{"formula": "Ru₂CuNi", "sg": "P4mm, No. 99", "case": "on the lattice of Ru2PtNi", "xc": "r2SCAN", "in-plane ρ_0 × λ (⊥ c) [10⁻¹⁶ Ω m²]": 5.481, "c-axis resistivity–mean free path product [10⁻¹⁶ Ω m²]": 9.796}
{"formula": "ScTiPt₂", "sg": "P4/mmm, No. 123", "case": "on the lattice of ScTiNi2", "xc": "PBEsol", "in-plane ρ_0 × λ (⊥ c) [10⁻¹⁶ Ω m²]": 5.542, "c-axis resistivity–mean free path product [10⁻¹⁶ Ω m²]": 6.351}
{"formula": "Pd₃MgCu₂", "sg": "P3̄m1, No. 164", "xc": "PBEsol", "in-plane ρ_0 × λ (⊥ c) [10⁻¹⁶ Ω m²]": 8.158, "c-axis resistivity–mean free path product [10⁻¹⁶ Ω m²]": 11.06, "Poisson's ratio (Voigt–Reuss–Hill average)": 0.346, "aggregate compressional wave velocity V_P [km/s]": 4.867, "v_t (polycrystal) [km/s]": 2.364, "Debye temperature Θ_D from the average sound velocity [K]": 328.6}
{"formula": "ScTe", "sg": "P4/nmm, No. 129", "xc": "PBEsol", "in-plane ρ_0 × λ (⊥ c) [10⁻¹⁶ Ω m²]": 13.34, "c-axis resistivity–mean free path product [10⁻¹⁶ Ω m²]": 40.85}
{"formula": "W₂RuNi", "sg": "P4/mmm, No. 123", "xc": "r2SCAN", "in-plane ρ_0 × λ (⊥ c) [10⁻¹⁶ Ω m²]": 9.062, "c-axis resistivity–mean free path product [10⁻¹⁶ Ω m²]": 9.786}
{"formula": "Pt2CuAl", "sg": "P4/mmm", "xc": "PBEsol", "in-plane ρ_0 × λ (⊥ c) [10⁻¹⁶ Ω m²]": 24.06, "c-axis resistivity–mean free path product [10⁻¹⁶ Ω m²]": 16.57}
{"formula": "VW₃", "sg": "P4/mmm, No. 123", "xc": "r2SCAN", "in-plane ρ_0 × λ (⊥ c) [10⁻¹⁶ Ω m²]": 10.76, "c-axis resistivity–mean free path product [10⁻¹⁶ Ω m²]": 10.19, "energy difference ΔE with respect to the Fm3̄m phase [meV per atom]": 12.06}
{"formula": "HfScCu", "sg": "P4/nmm, No. 129", "case": "on the lattice of HfTiCu", "xc": "PBEsol", "remark": "doubtful: two programs disagree under PBEsol", "in-plane ρ_0 × λ (⊥ c) [10⁻¹⁶ Ω m²]": 11.10, "c-axis resistivity–mean free path product [10⁻¹⁶ Ω m²]": 21.53}
{"formula": "ZrCu₂Ga", "sg": "P4/mmm, No. 123", "xc": "r2SCAN", "in-plane ρ_0 × λ (⊥ c) [10⁻¹⁶ Ω m²]": 12.35, "c-axis resistivity–mean free path product [10⁻¹⁶ Ω m²]": 5.510}
{"formula": "Hf₂VAu", "sg": "P4/mmm, No. 123", "case": "on the lattice of Ti2VAu", "xc": "r2SCAN", "in-plane ρ_0 × λ (⊥ c) [10⁻¹⁶ Ω m²]": 7.216, "c-axis resistivity–mean free path product [10⁻¹⁶ Ω m²]": 9.535}